First-principles data

trizinc diantimonide (space group Pn-3m, cubic) | r²SCAN | cell volume (10 atoms): 247.7 Å³